{"formula": "Ni6Ge2Sb", "sg": "P-62m", "xc": "r²SCAN", "mean Bader basin volume (Ni) [Å³]": 11.6, "mean Bader basin volume (Ge) [Å³]": 13.6, "mean Bader basin volume (Sb) [Å³]": 16.6}
{"formula": "Na2GeTeS4", "sg": "I-4", "xc": "r²SCAN", "mean Bader basin volume (Na) [Å³]": 9.7, "mean Bader basin volume (Ge) [Å³]": 12.9, "mean Bader basin volume (Te) [Å³]": 32.0, "mean Bader basin volume (S) [Å³]": 30.8}
{"formula": "Rb2FeNpO6", "sg": "Fm-3m", "xc": "r2SCAN+U", "mean Bader basin volume (Rb) [Å³]": 19.7, "mean Bader basin volume (Fe) [Å³]": 8.1, "mean Bader basin volume (Np) [Å³]": 13.0, "mean Bader basin volume (O) [Å³]": 13.0}
{"formula": "CaCu2Si", "sg": "P63/mmc", "xc": "r²SCAN", "mean Bader basin volume (Ca) [Å³]": 14.5, "mean Bader basin volume (Cu) [Å³]": 17.5, "mean Bader basin volume (Si) [Å³]": 21.5}
{"formula": "Sc2IrGe3", "sg": "Cm", "xc": "r²SCAN", "mean Bader basin volume (Sc) [Å³]": 11.5, "mean Bader basin volume (Ir) [Å³]": 24.5, "mean Bader basin volume (Ge) [Å³]": 19.6}
{"formula": "Y3Ni2Si2", "sg": "Immm", "xc": "r²SCAN", "mean Bader basin volume (Y) [Å³]": 16.4, "mean Bader basin volume (Ni) [Å³]": 18.9, "mean Bader basin volume (Si) [Å³]": 27.0}
{"formula": "Ca3Cu2", "sg": "Cmc21", "xc": "r2SCAN+rVV10", "mean Bader basin volume (Ca) [Å³]": 20.8, "mean Bader basin volume (Cu) [Å³]": 34.5}
{"formula": "YZnNpO6", "sg": "P-31c", "xc": "r²SCAN", "mean Bader basin volume (Y) [Å³]": 12.9, "mean Bader basin volume (Zn) [Å³]": 8.7, "mean Bader basin volume (Np) [Å³]": 13.0, "mean Bader basin volume (O) [Å³]": 14.2}
{"formula": "Zr6FeP2", "sg": "P-62m", "xc": "r²SCAN", "mean Bader basin volume (Zr) [Å³]": 16.8, "mean Bader basin volume (Fe) [Å³]": 20.9, "mean Bader basin volume (P) [Å³]": 23.6}
{"formula": "TmCo5P3", "sg": "Pnma", "xc": "r²SCAN", "mean Bader basin volume (Tm) [Å³]": 12.9, "mean Bader basin volume (Co) [Å³]": 10.4, "mean Bader basin volume (P) [Å³]": 13.9}
{"formula": "PdPt3Ga", "sg": "Cmcm", "xc": "r²SCAN", "mean Bader basin volume (Pd) [Å³]": 14.2, "mean Bader basin volume (Pt) [Å³]": 16.6, "mean Bader basin volume (Ga) [Å³]": 10.6}
{"formula": "Ba5Ga2As6", "sg": "Pbam", "xc": "r2SCAN+rVV10", "mean Bader basin volume (Ba) [Å³]": 27.9, "mean Bader basin volume (Ga) [Å³]": 19.9, "mean Bader basin volume (As) [Å³]": 36.9}